Hf15TiO9N15 (R3) by r²SCAN (remark: the magnetic order is undecided) → magnetic moment per formula unit 1.00 μB
LiAlH4 (I41/a) by GGA-PBE → total magnetic moment 0.00 μB per formula unit
Mn2CoO3 (P-3m1) by r²SCAN (remark: other calculations of this phase find no net moment) → net magnetisation per formula unit 12.27 Bohr magnetons
Sc5SbSe4 (R-3m) by r²SCAN+rVV10 → magnetic moment 0.00 μB/formula unit
Fe3N4 (Fd-3m) by GGA-PBE (remark: another spin order may be lower) → total magnetic moment per formula unit 2.89 μB
iron monosilicide (F-43m) by HSE (remark: another spin order may be lower) → total spin moment per formula unit 2.44 μB
RbCu3Se2 (P-3m1) by HSE → net magnetic moment 0.00 μB per formula unit
Na(HF)2F·H2O (P-1) by r²SCAN+rVV10 → magnetic moment 0.00 μB/formula unit
KAgMn3Se4 (Cmm2) by r²SCAN+rVV10 → magnetic moment 0.00 μB per formula unit
AgAuSe3 (P2_1/m) by r²SCAN+rVV10 → net magnetic moment 0.00 μB per formula unit
CrPO4 (Pnma) by r²SCAN+U → total spin moment per formula unit 3.0 μB
LiAgMn2Zr2S8 (Imm2) by B1WC (remark: not the ground state) → total magnetic moment 8.00 μB per formula unit